## OsSb4 [C2/m, No. 12]
DFT-HSE06 results
calculated min. direct gap: 0.65 eV